Simulation summary

With LDA, we obtain for AuO2F [C2221] (remark: doubtful: it relaxed to a cell whose proportions differ from the given one's by over 8%) an average volume per atom of 13 Å^3/atom.
With r2SCAN, we obtain for trigonal Fe7GaAl4 [P-3m1] a saturation magnetization of 1.29 T.
With AK13, we obtain for monoclinic ScAg2SbS4 [P2/m] a harmonic average of the effective mass of holes over crystal directions of 0.252 m0 and a median optical transition energy of 3.580 eV.
Calculations on Pnma YAlO3(100) on Pca21 HfO2(110) with r2SCAN+rVV10 yield an ideal work of separation (W_sep) of 2.41 J m⁻², a shortest interfacial contact distance of 2.06 Å and an interfacial dipole of 0.28 eV.
With r2SCAN+rVV10, we obtain for trigonal PoAsBr [P3m1] a calculated smallest direct gap of 0.329 eV.
With r2SCAN, we obtain for Y3CuAl3Ge2 [P-62m] a reflectance trough wavelength of 530 nm and a reflectance at the dip of 50 %.
Calculations on trigonal InCdCrBr6 [P312] with mTASK yield a magnetic moment per atom of 0.3 μ_B/atom.
With r2SCAN, we obtain for the (101) facet of tetragonal La5Tl3 [I4/mcm] (La-terminated, with Tl beneath) a γ_surf of 0.8 J m⁻².
With r2SCAN, we obtain for YTiF7 [P21/c] a first-order pressure coefficient of the electronic gap of 47.7 meV/GPa, a calculated band gap volume deformation potential of -2.64 eV, a calculated hydrostatic deformation potential of the lowest direct gap (dE/d ln V) of -2.80 eV and a bulk modulus of elasticity of 55.4 GPa.
With r2SCAN, we obtain for orthorhombic ZrNiRhIr [Pmmm] an EFG tensor eigenvalue Vzz for Zr of 2.25 ×10²¹ V/m², an electric field gradient asymmetry η at the zirconium nucleus of 0.39, a magnitude of the Zr quadrupole coupling constant of 9.57 MHz, a maximum zirconium nuclear quadrupole resonance (NQR) frequency of 2.79 MHz and an EFG tensor eigenvalue Vzz for Ni of 0.80 ×10²¹ V/m².
With PBEsol, we obtain for Sr4AsSbBr2 [P2/m] a softest optical mode frequency at q = 0 (negative if unstable) of 38.21 1/cm.
With r2SCAN, we obtain for hexagonal Ta4AlB10 [P6/mmm] an abs. cross section per particle volume (small sphere in water, 400–700 nm) of 16 μm²/μm³ and an abs. cross section per particle volume (small sphere in water, 700–1350 nm) of 3.6 μm²/μm³.
With PBEsol, we obtain for triclinic Sr2MoWO6 [P-1] a length of lattice vector a of 5.596 Å, a lattice parameter b of 5.596 Å, a lattice parameter c of 5.597 Å, a D_calc of 7.372 g cm⁻³ and an avg. NN distance rNN of 2.125 Å.
Calculations on trigonal LiAc3B2O8 [P-3m1] with r2SCAN yield an electron eff. mass (ab plane) of 0.87 m0 and an electron effective mass along c of 0.96 m0.
Calculations on C26H18Br2Cl2CuN4O6S2 [P-1] with r2SCAN+rVV10 yield an EFG tensor eigenvalue Vzz for Cu of 4.14 ×10²¹ V/m², an electric field gradient asymmetry η at the copper nucleus of 0.77, a magnitude of the Cu quadrupole coupling constant of 22.0 MHz, a maximum copper nuclear quadrupole resonance (NQR) frequency of 12.1 MHz, an EFG tensor eigenvalue Vzz for S of 4.63 ×10²¹ V/m² and an electric field gradient asymmetry η at the sulfur nucleus of 0.11.
Calculations on tetragonal Mg5NiPd2In2 [P4/mbm] with r2SCAN yield an abs. cross section per particle volume (small sphere in water, 400–700 nm) of 15 μm²/μm³ and an abs. cross section per particle volume (small sphere in water, 700–1350 nm) of 2.7 μm²/μm³.
Calculations on InGa4Al2N7 [R3m] with GFN1-xTB (tight binding) yield an average volume per atom of 13 Å^3/atom.
Calculations on tetragonal BaPd2As2 [I4/mmm] with r2SCAN yield a G of 36 GPa and a Young's modulus of elasticity of 94 GPa.
Calculations on orthorhombic Fr2ZrS3 [Cmcm] with r2SCAN+rVV10 yield an EFG tensor eigenvalue Vzz for Fr of -12.3 ×10²¹ V/m², an electric field gradient asymmetry η at the francium nucleus of 0.51, an EFG tensor eigenvalue Vzz for Zr of 4.04 ×10²¹ V/m², an electric field gradient asymmetry η at the zirconium nucleus of 0.52, a magnitude of the Zr quadrupole coupling constant of 17.2 MHz and a maximum zirconium nuclear quadrupole resonance (NQR) frequency of 4.92 MHz.
With r2SCAN shifted to the HSE06 gap, we obtain for orthorhombic TlCdZrF7 [Cmcm] a n (E ∥ a, λ = 589 nm) of 1.64, a n (E ∥ b, λ = 589 nm) of 1.65 and an index of refraction along c at a wavelength of 589 nm of 1.64.
Calculations on Fe5Pt4Pd [P2/m] with vdW-DF (remark: doubtful: it includes the strain energy of another functional's geometry) yield a formation energy of -0.2 eV/atom.
Calculations on tetragonal SmCu2Si2 [I4/mmm] with r2SCAN yield a K0 of 123 GPa.
Calculations on monoclinic Y4PNS2 [P2/m] with r2SCAN yield an interband contribution to ε2 at 3 eV of 3.5 and an interband contribution to ε2 at 5 eV of 6.5.
With r2SCAN+rVV10, we obtain for NH4B6PO10(OH)4·H2O [P-1] an EFG tensor eigenvalue Vzz for N of -0.56 ×10²¹ V/m², an electric field gradient asymmetry η at the nitrogen nucleus of 0.33, a magnitude of the N quadrupole coupling constant of 0.279 MHz, a maximum nitrogen nuclear quadrupole resonance (NQR) frequency of 0.232 MHz, an EFG tensor eigenvalue Vzz for P of 1.58 ×10²¹ V/m² and an electric field gradient asymmetry η at the phosphorus nucleus of 0.32.
Calculations on cubic Cs2TlAlCl6 [Fm-3m] (under biaxial strain of -1.5% in the (111) plane) with PET-OMat-S+D3(BJ) (machine-learned potential) yield an average volume per atom of 31 Å^3/atom.
Calculations on amorphous Ta50Ti26Hf24 oxide with r2SCAN (remark: a learned potential made the glass) yield a total dielectric constant (electronic + ionic) of 21.970.
Calculations on orthorhombic K2MoOS3 [Pnma] with r2SCAN+SOC yield a r2SCAN band gap with spin-orbit coupling of 1.88 eV.
With HSE06, we obtain for Rb4KNaAs2 [P-6m2] (on the lattice of Rb4KNaSb2) a calculated energy band gap of 0.2 eV.
Calculations on AlB4N5 [I-4m2] (-1.5% biaxial strain in the (001) plane) with TPSS yield an E_strained − E_unstrained of 7.238 meV atom⁻¹ and a mean in-plane normal stress in the tension-positive convention of -11.25 GPa.
Calculations on monoclinic La2Ru2Ga2C [C2/m] with r2SCAN yield a single-crystal elastic constant C44 of 39.5 GPa, a single-crystal elastic constant C55 of 41.9 GPa, a single-crystal elastic constant C66 of 50.5 GPa, a single-crystal elastic constant C15 of -19.9 GPa, a single-crystal elastic constant C25 of -0.1 GPa and a single-crystal elastic constant C35 of 1.7 GPa.
With r2SCAN, we obtain for monoclinic Sc2Ir2GaAl3 [Cm] a 3d-projected local density of states at the Fermi level per eV per scandium atom of 0.82, a 5d-projected local density of states at the Fermi level per eV per iridium atom of 0.38, a 4s-projected local density of states at the Fermi level per eV per gallium atom of 0.032, a 4p-projected local density of states at the Fermi level per eV per gallium atom of 0.40 and a 3p-projected local density of states at the Fermi level per eV per aluminum atom of 0.38.
With r2SCAN, we obtain for orthorhombic Y3Rh2Ga9 [Immm] a single-crystal elastic constant C44 of 84.3 GPa, a single-crystal elastic constant C55 of 80.7 GPa and a single-crystal elastic constant C66 of 76.1 GPa.